Simulation summary

Q: What does DFT-r2SCAN give for rhombohedral RbPbO2 [R-3m]?
A: The total magnetic moment per atom is 0.07 μB/atom.

Q: What does DFT-HSE06 give for trigonal In2ZrCl6 [P-31m]?
A: The calculated band-gap energy is 3.01 eV.

Task: estimate the PBEsol, from the elastic constants result for tetragonal La4Ac2O6Te3 [I4/mmm].
Answer: longitudinal elastic wave velocity of the polycrystalline aggregate 4.01 km s⁻¹, polycrystalline transverse sound velocity 2.20 km s⁻¹ and θD from the elastic constants Cij 254 K

Q: What does DFT-r2SCAN give for tetragonal HoZnSbO [P4/nmm]?
A: The atomic volume is 19.3 A^3/atom.

Task: estimate the r2SCAN+rVV10 result for orthorhombic sulphuryl chloride [Fdd2].
Answer: calculated band-gap energy 4.32 eV

Task: estimate the DFT-PBEsol result for K4Cu3Sn20 [R3].
Answer: atomic volume 31.2 A^3/atom

Task: estimate the RPBE result for AgHgAsTe3 [Cc] (compare: mixture).
Answer: V0 (RPBE) 35.16 A^3/atom and formation energy computed using the RPBE functional -0.023 eV atom⁻¹

Task: estimate the r2SCAN+U result for monoclinic PbVF7 [Pm].
Answer: calculated band-gap energy 1.48 eV